Calculated properties

Sr₃Ga₂Al₃ (space group P6₃/mmc, #194) | r²SCAN | reflectance trough wavelength 690 nm | reflectivity at the dip wavelength 51 %
kyawthuite (bismuth antimonate), (111̄) surface, O-terminated, with Bi and O beneath | r²SCAN | half the trace of the surface stress tensor (tensile positive) 0.0 N/m
zinc-blende ZnTe, diffusion of interstitial Zr, +1 charge state, unpaired electrons: 3 | r²SCAN (remark: The search reached its limit of time before it had tried every likely hop, so a lower path is likelier than usual; If the spin changes on the way, to 1 unpaired electrons, the barrier in r2SCAN could be as low as 1.38 eV; this method missed its lab check) | migration energy for three-dimensional diffusion 2.01 eV
HfNiGe₂ (space group Pmn2₁, #31) | GGA-PBEsol | density of states N(E) averaged over approximately EF ± 0.2 eV 0.386 states/eV per atom
MgLaAu₂Zn₂ (space group C2/m, #12) | vdW-DF3-opt1 | average volume per atom 20.0 Å^3/atom
BaSiO₃(001)/InSe(0001) [P6₃/mmc] heterointerface | r2SCAN+rVV10 with HSE06 band edges | band offset VBM(BaSiO₃) − VBM(InSe) -0.94 eV | band offset CBM(BaSiO₃) − CBM(InSe) 4.40 eV
LiInZrS₄ (space group Imma, #74) | r²SCAN | energy above hull (E_hull) 26 meV atom⁻¹ | energy of cohesion 4.46 eV atom⁻¹ | calculated density 3.67 g/cm3
junction between β-Al₀.₂₅In₀.₅Ga₁.₂₅O₃ and β-Al₀.₅In₀.₂₅Ga₁.₂₅O₃ on β-Al₀.₅In₀.₂₅Ga₁.₂₅O₃(010) | a dielectric-dependent hybrid+SOC (remark: this method failed a lab check: barrier for holes) | band offset VBM(β-Al₀.₂₅In₀.₅Ga₁.₂₅O₃) − VBM(β-Al₀.₅In₀.₂₅Ga₁.₂₅O₃) 0.0449 eV
Ti₃Ni₂Ga₃ (space group P6̄2m, #189) | r²SCAN | incompressibility 145 GPa
C₁₂H₁₀Cl₂N₂S₂ (space group P2₁/c, #14) | r2SCAN+rVV10 | electron occupation of the 3p subshell per sulfur atom 3.7 | occupied S 3p band centre relative to the VBM -3.53 eV | electron occupation of the 3p subshell per chlorine atom 5.0 | occupied Cl 3p band centre relative to the VBM -3.86 eV
TaNiRhZn (space group I-4m2) | SevenNet-l3i5 (machine-learned potential) (remark: doubtful: it relaxed to a cell whose proportions differ from the given one's by over 8%) | lowest zone-center optical phonon frequency (negative if imaginary) 76.74 1/cm
V2Rh3Pt3 (space group Pmmm) | r²SCAN | Fermi-level density of states 0.96 per eV per atom
BaSr₃Bi₂O (space group I4mm, #107), mobile holes (h⁺) | HSE06+SOC | peak thermoelectric power factor per relaxation time at 300 K 5.0 ×10¹⁰ W/(m K² s) | peak thermoelectric power factor per relaxation time at 600 K 9.6 ×10¹⁰ W/(m K² s) | peak thermoelectric power factor per relaxation time at 900 K 14 ×10¹⁰ W/(m K² s)
TiVNb2S8 (space group P-3m1) | HSE06+D3(BJ) (remark: doubtful: it includes the strain energy of another functional's geometry) | formation energy from the elements -1.27 eV atom⁻¹
CaBi₂O₄ (space group C2/c, #15), O interstitial, in the growth limit that most favours this defect | r2SCAN with HSE06 band edges | defect formation energy of the +2 charge state for EF at the valence band edge -1.03 eV | defect formation energy of the 0 charge state for EF at the valence band edge 1.60 eV | defect formation energy of the -1 charge state for EF at the valence band edge 3.36 eV | defect formation energy of the -2 charge state for EF at the valence band edge 5.20 eV
KTlIn₂TeSe₃ (space group C2, #5) | r2SCAN+rVV10 | average volume per atom 29.3 Å^3/atom
Cu5FeS4 (space group Pm) | r²SCAN | average net Bader charge per Cu atom 0.53 e | average net Bader charge per Fe atom 1.11 e | average net Bader charge per S atom -0.93 e
Sr₄Zn₃In (space group Pmm2, #25) | r²SCAN | L* 75 | a* 4 | yellowness (b*) -2 | C*ab 5
SrTi₄V₃O₁₂ (space group C2/m, #12) | r2SCAN+U | energy lowering from the trial's own spin structure to the most stable one found, whether collinear or non-collinear 16.4 meV per magnetic atom | energy lowering due to spin noncollinearity with the structure frozen 21.5 meV per magnetic atom | relative spin angle θ for the closest neighbors that are not collinear 127 deg | stabilisation energy of non-collinear magnetic order with respect to the lowest-energy collinear order 3.5 meV per magnetic atom | noncoplanar stabilization energy relative to the most stable coplanar or collinear spin configuration 0.0 meV per magnetic atom | stabilisation of the most favourable collinear or non-collinear magnetic structure with respect to FM 273 meV per magnetic atom
Ho₃Rh₃Ga₈ (space group Immm, #71) | r2SCAN with the coupling to phonons | r2SCAN Sommerfeld coefficient 29.43 mJ/(mol K²)
Li12Mo5O17 (space group P-1) | r2SCAN+U | m*_DOS (electrons) 3.5 m_e | Nc at 300 K 1.7e+20 cm⁻³ | ΔE to next CB (same spin) 0.06 eV | separation between the spin-up and spin-down conduction band minima 0.03 eV | mh 7.0 m_e | hole DOS effective mass 5.9 m_e
ordered Sr₀.₇₅Ca₀.₂₅O (space group Cmmm, #65) | GGA-PBEsol | lowest zone-center optical phonon frequency (negative if imaginary) 108.6 1/cm | mean clamped-ion dielectric constant 3.893 | directionally averaged long-wavelength refractive index 1.973
Ti₄AuC₂S (space group P6̄m2, #187) | r²SCAN | Im ε_inter at ħω = 0.5 eV 51 | Im ε_inter at ħω = 0.75 eV 55 | Im ε_inter at ħω = 1 eV 51 | Im ε_inter at ħω = 1.25 eV 35 | Im ε_inter at ħω = 1.5 eV 22 | Im ε_inter at ħω = 2 eV 14
InAlSnO₅ (space group P2₁/c, #14) | r2SCAN+rVV10 | calculated density 5.72 g/cm3 | energy relative to competing phases 112 meV atom⁻¹ | energy of cohesion 5.28 eV atom⁻¹
ScTi₂Ni₄Ge₄ (space group Immm, #71) | r²SCAN | electron occupation of the 3d subshell per scandium atom 2.0 | centroid of the occupied Sc 3d PDOS (EF = 0) -2.30 eV | electron occupation of the 3d subshell per titanium atom 2.9 | centroid of the occupied Ti 3d PDOS (EF = 0) -2.13 eV | electron occupation of the 3d subshell per nickel atom 8.9 | centroid of the occupied Ni 3d PDOS (EF = 0) -2.34 eV
bcc sulfur(VI) fluoride (space group Im3̄m, #229), under an applied pressure of 4 GPa | MACE-MPA-0+D3(BJ) (machine-learned potential) (remark: without LO-TO splitting) | highest-frequency Γ mode without LO–TO splitting 816 1/cm
Zr6PdAl2 (space group P-62m) | r²SCAN | Vzz(Pd) 19.0 ×10²¹ V/m² | EFG asymmetry parameter η at the Pd site 0.00 | absolute value of the nuclear quadrupole coupling constant of palladium 303 MHz | highest zero-field quadrupole resonance frequency of the Pd nuclei 90.9 MHz | Vzz(Al) 3.25 ×10²¹ V/m² | EFG asymmetry parameter η at the Al site 0.00
Cs2SrCuBr6 (space group P4/mmm) | HSE | theoretical E_gap 0.08 eV
CsInS₂ (space group R3̄m, #166), keeping the TlInS₂ lattice | GGA-PBEsol | average nearest-neighbour interatomic distance 2.751 angstrom | average Cs-site bond length (6 nearest neighbors) 3.201 angstrom
MgMnSiO4 (space group Pnma) | r2SCAN+rVV10 | largest atom-resolved magnetic moment 4.18 μ_B | Js 0.00 T | magnetic energy difference ΔE = E_other − EFM (lowest-energy other order) -25 meV per magnetic atom
AgCN₄H₄ (space group P1̄, #2) | r2SCAN+rVV10 and r2SCAN | Fröhlich polaron constant α of conduction electrons 4.58 | polaron binding energy for electrons 114 meV | dimensionless Fröhlich hole–phonon coupling constant 4.94 | E_bind of the hole polaron 126 meV | average energy of the polar longitudinal-optic modes 24 meV
CaZr₂Ir₂ (space group I4/mmm, #139) | r2SCAN+rVV10 | average volume per atom 22.2 Å^3/atom